DFT results

compound, symmetry, functional, result
orthorhombic Nb5Sb, Cmmm, DFT-r2SCAN, reflectance at 450 nm 51 %; reflectance at 550 nm 54 %; reflectance at 633 nm 62 %; reflectance at 650 nm 62 %
tetragonal SrMg4Cu2, P42/mnm, DFT-r2SCAN, reflectance at 450 nm 75 %; reflectance at 550 nm 80 %; reflectance at 633 nm 77 %; reflectance at 650 nm 77 %
orthorhombic Li4Sr3Sb4, Immm, r²SCAN+rVV10, reflectance at 450 nm 39 %; reflectance at 550 nm 33 %; reflectance at 633 nm 31 %; reflectance at 650 nm 31 %
tetragonal Ba2TaO4, I4/mmm, DFT-r2SCAN, reflectance at 450 nm 7 %; reflectance at 550 nm 4 %